Simulation summary

triclinic Mg2Pd3Ti2O12 in P-1 | r2SCAN+U | mean linear thermal expansion at 300 K in the full quasi-harmonic approximation by r2SCAN+U: 8.2 10⁻⁶/K | share of the positive part of the expansion at 300 K that modes with a negative Grüneisen parameter cancel, by r2SCAN+U: 0.00 % | lowest thermal expansion in any direction at 300 K by r2SCAN+U: 3.6 10⁻⁶/K | highest thermal expansion in any direction at 300 K by r2SCAN+U: 15.3 10⁻⁶/K